Ge2O3S (space group P2_1) by r2SCAN+rVV10 -> unit cell volume (12 atoms) 199.8 Å³, volume per atom 16.65 Å³
MnO4SrTl (space group P2_12_12_1) by PBE+U -> unit cell volume 456.1 Å³, number of formula units Z 4
Na5AgGe2S7 (space group C2/c) by r²SCAN -> unit cell volume 1347 Å³, number of atoms in the cell 60, volume per atom 22.45 Å³
NPt2Zr4 (space group Fd-3m) by r²SCAN -> unit cell volume 1960 Å³, number of formula units Z 16
CrF6K2Li (space group P4/mmm) by r2SCAN+U -> unit cell volume 132.7 Å³, number of formula units Z 1
Pd2AlO6 (space group P42/mnm) by r²SCAN -> unit cell volume 180.0 Å³, number of formula units Z 2
half-Heusler BiNiTb by r²SCAN -> unit cell volume 268.1 Å³, number of formula units Z 4
IrCo4Al5 (space group P4/mmm) by GGA-PBEsol -> unit cell volume (10 atoms) 117.1 Å³, volume per atom 11.71 Å³
Cr2F9InO3W2 (space group R32) by r2SCANh -> unit cell volume (hexagonal axes, Z = 3) 680.3 Å³, volume per atom 13.34 Å³
BeCaMgN2 (space group C2/m) by r²SCAN -> unit cell volume (Z = 4) 249.6 Å³
As3F4PSr4 (space group Cm) by PET-MAD-S 1.6 (machine-learned potential) -> unit cell volume 491.8 Å³, number of formula units Z 2
O4RhScZn (space group Imma) by vdW-DF2 -> unit cell volume 345.7 Å³, number of atoms in the cell 28, volume per atom 12.35 Å³
Br3HgK (space group C2/c) by r2SCAN+rVV10 -> unit cell volume (60 atoms) 2034 Å³
Tl4CdI6 (space group P4/mnc) by r2SCAN+rVV10 -> unit cell volume (Z = 2) 804.1 Å³
Cu4MoNi3 (space group P-4m2) by GGA-PBEsol -> unit cell volume 91.98 Å³, number of atoms in the cell 8
RbAu (space group Pm-3m) by r²SCAN -> unit cell volume (Z = 1) 68.95 Å³
LiLuO2 (space group I4_1/amd) by HSE06 -> unit cell volume 192.0 Å³, number of atoms in the cell 16, volume per atom 12.00 Å³
berlinite (AlPO4) (space group P3221) by PET-OMat-S (machine-learned potential) -> unit cell volume 246.6 Å³, number of atoms in the cell 18
Fe3LaO6 (space group Pna2_1) by r2SCAN+U+rVV10 -> unit cell volume (Z = 4) 487.2 Å³
β-Mg2Si by CHGNet 0.3.0 (machine-learned potential) -> unit cell volume 257.6 Å³, number of formula units Z 4
Al4Nb2Y (space group I4/mmm) by r²SCAN -> unit cell volume (14 atoms) 259.4 Å³, volume per atom 18.53 Å³
Ga4NP2As (space group R3m) by LDA -> unit cell volume (hexagonal axes, 24 atoms) 434.9 Å³
Br4H4N2Se6 (space group P-1) by r2SCAN+D4 -> unit cell volume 352.8 Å³, number of atoms in the cell 16
PbBrI (space group P3m1) by LDA -> unit cell volume 107.2 Å³, number of formula units Z 1
Se2Te3Zn5 (space group R3m) by LDA -> unit cell volume (hexagonal axes) 743.9 Å³, number of atoms in the cell 30, volume per atom 24.80 Å³
HfInRuSc (space group P4mm) by SCAN -> unit cell volume 75.75 Å³, number of atoms in the cell 4
CuVO3 (space group R3c) by r2SCAN+U -> unit cell volume (hexagonal axes) 301.2 Å³, number of atoms in the cell 30
P2Pd (space group Pa-3) by r²SCAN -> unit cell volume 189.2 Å³, number of formula units Z 4
O4Sb2Zn (space group Pbcn) by r2SCAN+D4 -> unit cell volume (28 atoms) 427.8 Å³
Ge3Sn (space group P63mc) by GGA-PBEsol -> unit cell volume 205.7 Å³, number of formula units Z 2
cubic OSZr by r²SCAN -> unit cell volume (Z = 4) 187.4 Å³, volume per atom 15.62 Å³
Ag2AuPd9 (space group P4/mmm) by r²SCAN -> unit cell volume 185.9 Å³, number of formula units Z 1